First-principles data

Within r²SCAN, La3TcO6(BO3) [P63] is found to have a basal-plane hole effective mass of 35 m₀ and a c-axis hole effective mass of 34 m₀. Within DFT-LDA, Ag3CuAl4 [P4/mmm, tetragonal] (on the lattice of Ru3CuAl4) is found to have a DOS within ~0.2 eV of EF of 0.307 states/eV per atom. Within HSE06+D3, tin disulfide [I-42d, tetragonal] is found to have a calculated band gap of 2.79 eV. Experimentally, SnS2 (P-3m1) has a band gap of 2.17 eV. GaAl5P5As [Cm, monoclinic] (at 2 GPa) was studied in r²SCAN, where its lowest q = 0 optical phonon frequency ν_opt (minus sign if imaginary) equals 86.77 cm⁻¹, its average electronic part of the relative permittivity equals 7.775 and its direction-averaged n(0) equals 2.788. Within r2SCAN+U, CoIn2TeO8 [Cmmm] is found to have a number of electrons in occupied 5s states per Te atom of 0.7, a mean energy of the filled tellurium 5s states measured from the Fermi level of -9.54 eV, a number of electrons in occupied 5p states per Te atom of 1.2, a mean energy of the filled tellurium 5p states measured from the Fermi level of -5.42 eV, a number of electrons in occupied 2p states per O atom of 4.9 and a mean energy of the filled oxygen 2p states measured from the Fermi level of -2.50 eV. YbPdSn2 [Cmcm] was studied in r²SCAN, where its elastic shear modulus equals 28 GPa and its Young's modulus of elasticity equals 73.5 GPa. Within r2SCAN+rVV10, Sr(ClO4)2·4H2O [P-1, triclinic] is found to have a dE_g/dP of 78.5 meV/GPa, a calculated dE_g/d ln V of -1.96 eV, a calculated logarithmic volume derivative of the minimum direct bandgap of -1.80 eV and a bulk modulus B of 25.0 GPa. Within r²SCAN, the (110) face of Ca2Pd6Ge [C2/m, monoclinic] (outermost layer Pd, subsurface Ca) is found to have a vacuum work function of 3.32 eV. Within MACE-MPA-0 (machine-learned potential), A15 tungsten (+2.4% biaxial strain in the (110) plane, other dimensions held) (remark: without LO-TO splitting) is found to have a highest-frequency Γ mode without LO–TO splitting of 157 cm⁻¹. Within r2SCAN+rVV10, Ba4HfAs4 [P42/nmc, tetragonal] is found to have a formation energy of -1.35 eV/atom. Within r2SCAN+U, A-site-ordered perovskite ErCu3Fe4O12 is found to have a principal EFG component Vzz at the Er site of 0.00 ×10²¹ V/m², a principal EFG component Vzz at the Cu site of -12.8 ×10²¹ V/m², an electric field gradient asymmetry η at the copper nucleus of 0.33, a size of the Cu NMR quadrupolar coupling CQ of 67.8 MHz, a frequency of the uppermost Cu NQR line of 34.5 MHz and a principal EFG component Vzz at the Fe site of -1.13 ×10²¹ V/m². Within HSE, Rb4(O2)3 [P1] is found to have a calculated bandgap Eg for a single spin orientation of 5.03 eV. Ga4Bi3As [R3m] was studied in r2SCAN+rVV10, where its elastic shear modulus equals 26.7 GPa, its Young's modulus of elasticity equals 68.0 GPa, its ν equals 0.27, its ρ_calc equals 6.97 g/cm³, its bulk modulus B equals 49.5 GPa and its universal anisotropy index A^U equals 0.49. C14H8Fe2N6O4S4 [P-1, triclinic] (at 2 GPa) was studied in SCAN, where its maximum spin magnetic moment on a single atom equals 2.674 μ_B. Within r²SCAN, BaNi2Al [Pmmn, orthorhombic] is found to have a bandwidth of hyperbolic dispersion of 0.00 eV and an average interband ε₂ between 800 and 2500 nm of 26. Within r²SCAN, the (111) surface of Nb3Cr3C [Fd-3m] (no spin) is found to have an E_surf of 2.80 J m⁻².